Formula  Symmetry  Method  zz component of the Hf electric-field-gradient tensor in its principal axis system [×10²¹ V/m²]  EFG asymmetry parameter η at the Hf site  Hf NQCC (absolute value) [MHz]  Highest zero-field quadrupole resonance frequency of the Hf nuclei [MHz]  zz component of the Ti electric-field-gradient tensor in its principal axis system [×10²¹ V/m²]  EFG asymmetry parameter η at the Ti site
Ba3Hf2TiO9  P-3m1  r2SCAN  -0.77  0.00  62.8  13.5  0.20  0.00